First-principles data

rhombohedral Mo3IrPtAl3 (R3)
functional: r2SCAN
unit-cell volume (hexagonal axes, Z = 3): 359.7 Å³

rhombohedral CuInC2O6 (R-3)
functional: PET-OMat-S (machine-learned potential)
unit-cell volume (hexagonal axes): 328.6 Å³
number of formula units Z: 3

trigonal AlGaN2 (P-3m1)
functional: PET-OMAD-S+D3(BJ) (machine-learned potential)
unit-cell volume: 104.1 Å³
number of formula units Z: 3

rhombohedral SrSbH (R3m)
functional: PET-OMat-S (machine-learned potential)
unit-cell volume (hexagonal axes): 241.0 Å³
number of formula units Z: 3
volume per atom: 26.78 Å³

CrAl3 (I4/mmm)
functional: PBEsol
remark: not the ground state
unit-cell volume (16 atoms): 229.3 Å³

cubic GdAu2Pb (Fm-3m)
functional: r2SCAN
unit-cell volume: 364.3 Å³
number of atoms in the cell: 16
volume per atom: 22.77 Å³

hexagonal ScCo6Ge6 (P6/mmm)
functional: r2SCAN
unit-cell volume: 166.5 Å³
number of atoms in the cell: 13

tetragonal Fe4AuAl5 (P4/mmm)
functional: r2SCAN
unit-cell volume: 129.9 Å³
number of formula units Z: 1
volume per atom: 12.99 Å³

orthorhombic CGeSi4 (Imm2)
functional: PET-OMat-S (machine-learned potential)
unit-cell volume (Z = 2): 204.2 Å³

trigonal Ru5IrNi3 (P31m)
functional: r2SCAN
unit-cell volume (Z = 1): 115.1 Å³

tetragonal WRu4Al3 (I4/mmm)
functional: r2SCAN
unit-cell volume (16 atoms): 218.6 Å³

triclinic AlPS2Se2 (P1)
functional: PET-OMAD-S (machine-learned potential)
unit-cell volume (Z = 1): 142.8 Å³

rhombohedral K4Zn7Sn6Sb10 (R3c)
functional: HSE06
unit-cell volume (hexagonal axes): 5003 Å³
number of atoms in the cell: 162

monoclinic LuScTa2O8 (P2)
functional: PBEsol
unit-cell volume (Z = 1): 142.7 Å³
volume per atom: 11.89 Å³

cubic Nb2MnRu (Fm-3m)
functional: r2SCAN
unit-cell volume (Z = 4): 243.7 Å³
volume per atom: 15.23 Å³

CuPTe3 (Cmc21)
functional: PBEsol
unit-cell volume (20 atoms): 514.1 Å³

hexagonal KVBr3 (P63/m)
functional: r2SCAN
unit-cell volume (10 atoms): 296.6 Å³

monoclinic HfTi4Ta (C2/m)
functional: r2SCAN
unit-cell volume (12 atoms): 222.2 Å³

hexagonal Hf6RuSb2 (P-62m)
functional: r2SCAN
unit-cell volume (Z = 1): 188.8 Å³

rhombohedral Cu5S4Se (R3m)
functional: PBEsol
unit-cell volume (hexagonal axes): 522.6 Å³
number of formula units Z: 3

tetragonal RuZn5 (I4)
functional: r2SCAN
unit-cell volume (Z = 12): 1053 Å³

monoclinic AlIn3NP3 (Cm)
functional: PBE0
unit-cell volume (Z = 2): 338.7 Å³

monoclinic C2MgN2Se2 (P21/c)
functional: rVV10
unit-cell volume: 276.0 Å³
number of atoms in the cell: 14

trigonal TiNb4VN6 (P3m1)
functional: MACE-MPA-0 (machine-learned potential)
unit-cell volume (Z = 1): 124.3 Å³